Computed values

Mo$_2$WTa$_3$ (P4/mmm)
functional: PET-OMat-S (machine-learned potential)
volume of the unit cell (6 atoms): 101.5 Å³

Nb$_2$O$_5$ (Pmm2)
functional: MACE-MPA-0 (machine-learned potential)
volume of the unit cell: 183.9 Å³
number of atoms in the cell: 14

Zn$_3$SeTe$_2$ (C222)
functional: Stillinger-Weber (force field)
remark: doubtful: it relaxed to a cell whose proportions differ from the given one's by over 8%
volume of the unit cell: 298.2 Å³
number of formula units Z: 2
volume per atom: 24.85 Å³

LiSr2NTe (P4/mmm)
functional: GGA-PBEsol
volume of the unit cell (5 atoms): 115.2 Å³
volume per atom: 23.04 Å³

Zn$_7$Mg (Fm$\bar{3}$m)
functional: r²SCAN
volume of the unit cell: 481.6 Å³
number of formula units Z: 4
volume per atom: 15.05 Å³

K4OBrI (#107)
functional: optB88-vdW
volume of the unit cell (Z = 2): 455.1 Å³

Cu$_2$LaO$_4$ (C2/c)
functional: HSE
volume of the unit cell (28 atoms): 336.0 Å³

AlMgAsO (Pca2$_1$)
functional: DFT-LDA
volume of the unit cell (16 atoms): 257.5 Å³

TaTiNiO$_6$ (P4$_2$nm)
functional: r2SCAN+U
volume of the unit cell: 191.0 Å³
number of atoms in the cell: 18

AlSb
functional: GGA-PBE
volume of the unit cell (Z = 4): 242.1 Å³

TlOCl (R$\bar{3}$m)
functional: r2SCAN+rVV10
volume of the unit cell (hexagonal axes): 338.4 Å³
number of atoms in the cell: 18

ordered Mg$_{0.25}$Zn$_{0.75}$O (Amm2)
functional: DFT-LDA
volume of the unit cell: 191.3 Å³
number of atoms in the cell: 16
volume per atom: 11.96 Å³

Ti$_2$NbHf$_3$C$_6$ (C2/m)
functional: GGA-PBE
volume of the unit cell (24 atoms): 277.2 Å³

VS (P63mc)
functional: GGA-PBEsol
volume of the unit cell (4 atoms): 75.26 Å³

MnCuLaCaO$_6$ (Pc)
functional: r2SCAN+rVV10
volume of the unit cell (Z = 2): 218.6 Å³
volume per atom: 10.93 Å³

Mn$_4$MgLi$_3$SiAs$_3$ (P4mm)
functional: r²SCAN
volume of the unit cell: 206.6 Å³
number of formula units Z: 1